First-principles data

r2SCAN+rVV10 gives trigonal Ir$_2$Si (space group P-3m1) a volume of the unit cell (3 atoms) of 40.65 Å³.
r2SCAN+rVV10 predicts that Sn5S2I6 (space group C2/m) has a cell volume V of 886.3 Å³, a number of formula units Z of 2 and a volume per atom of 34.09 Å³.
DFT (r2SCAN) gives RuGaO4 (space group P21/c) a volume of the conventional unit cell of 125.0 Å³ and a number of atoms in the cell of 12.
EAM (force field) predicts that orthorhombic Fe$_2$CoNi (space group Pmmm) has a volume of the unit cell (Z = 1) of 45.48 Å³.
DFT-PBEsol gives hexagonal La$_5$Sn$_3$ (space group P6$_3$/mcm) a unit cell volume (Z = 2) of 524.9 Å³.
r2SCAN+SOC gives tetragonal Cu$_2$TlAlS$_4$ (space group I-4) a unit-cell volume (16 atoms) of 322.6 Å³.
DFT-PBEsol gives orthorhombic AuCuSn$_8$ (space group C222) a unit cell volume of 481.8 Å³ and a number of atoms in the cell of 20.
MACE-MPA-0 (machine-learned potential) predicts that AgCu2AsSe4 (space group Pmn21) has a unit-cell volume of 378.4 Å³ and a number of atoms in the cell of 16.
MACE-MPA-0 (machine-learned potential) predicts that orthorhombic CaPbTi$_2$O$_6$ (space group Pmm2) has a conventional cell volume (Z = 1) of 138.0 Å³.
DFT (r2SCAN) gives HfRe2 (space group P63/mmc) a unit cell volume of 205.2 Å³ and a number of atoms in the cell of 12.
DFT (LDA) gives anatase-type TaNO a unit cell volume (12 atoms) of 153.0 Å³ and a volume per atom of 12.75 Å³.
DFT-PBEsol predicts that vacancy-ordered double perovskite Cs2SnCl6 (space group Fm-3m) has a unit cell volume (36 atoms) of 1107 Å³.
DFT (r2SCAN) predicts that rhombohedral CaCu$_4$S$_3$ (space group R-3m) has a cell volume V (hexagonal axes, 24 atoms) of 382.6 Å³ and a volume per atom of 15.94 Å³.
HSE06+D3 gives LiSn2As2 (space group R-3m) a unit cell volume (hexagonal axes) of 326.2 Å³, a number of formula units Z of 3 and a volume per atom of 21.75 Å³.
DFT (r2SCAN) gives L12 Ni3Sn (space group Pm-3m) a cell volume of 50.17 Å³, a number of formula units Z of 1 and a volume per atom of 12.54 Å³.
DFT (r2SCAN) predicts that orthorhombic Li$_2$SrRuSi (space group Cmcm) has a unit cell volume (Z = 4) of 497.0 Å³.
DFT (r2SCAN) gives monoclinic KAlP$_4$O$_{12}$ (space group C2/m) a cell volume (Z = 4) of 1019 Å³.
DFT (r2SCAN) gives tetragonal Ta$_4$WMo$_5$ (space group P4/mmm) a cell volume (10 atoms) of 164.6 Å³.
DFT (r2SCAN) predicts that Ba2Zr6N9 (space group P-31m) has a unit cell volume of 256.4 Å³, a number of formula units Z of 1 and a volume per atom of 15.08 Å³.
DFT-PBEsol gives NiCuAl2 (space group P4/mmm) a cell volume (Z = 1) of 49.07 Å³ and a volume per atom of 12.27 Å³.
hybrid DFT (HSE06) gives monoclinic Ba$_2$Sr$_2$Ag$_4$Sb$_3$As (space group Cm) a conventional cell volume of 703.3 Å³, a number of formula units Z of 2 and a volume per atom of 29.31 Å³.
DFT-PBE gives orthorhombic In$_2$Sc$_4$GaN$_7$ (space group Imm2) a volume of the conventional unit cell (Z = 2) of 329.4 Å³ and a volume per atom of 11.76 Å³.
PET-OMat-S (machine-learned potential) predicts that rhombohedral Bi$_2$FeAlO$_6$ (space group R3) has a unit-cell volume (hexagonal axes, Z = 3) of 364.4 Å³ and a volume per atom of 12.15 Å³.
DFT (r2SCAN) gives Mg2ZrO4 (space group Imma) a unit cell volume (28 atoms) of 331.3 Å³.
DFT (r2SCAN) gives Li2MgGe3 (space group I41/amd) a cell volume V (24 atoms) of 404.9 Å³.
r2SCAN+rVV10 predicts that trigonal RbBaYCl$_6$ (space group P-31c) has a unit-cell volume (Z = 2) of 625.0 Å³ and a volume per atom of 34.72 Å³.
DFT (LDA) predicts that LuScB4 (space group Pmmm) has a unit cell volume (Z = 1) of 60.94 Å³.
DFT-PBEsol predicts that Sc2Fe4SiGeC2 (space group Amm2) has a cell volume V of 241.9 Å³, a number of atoms in the cell of 20 and a volume per atom of 12.09 Å³.
DFT-PBEsol gives trigonal W$_2$RuCo$_2$Si$_4$ (space group P3m1) a unit cell volume (9 atoms) of 128.6 Å³.
SevenNet-0 (machine-learned potential) predicts that L12 Pd3Sn (space group Pm-3m) has a conventional cell volume (4 atoms) of 66.28 Å³.
DFT-PBEsol predicts that cubic LiZrPdIn (space group P-43m) has a unit cell volume of 274.3 Å³ and a number of formula units Z of 4.
MACE-MPA-0 (machine-learned potential) gives trigonal Cu$_2$AlGaO$_4$ (space group P-3m1) a cell volume V of 86.90 Å³ and a number of atoms in the cell of 8.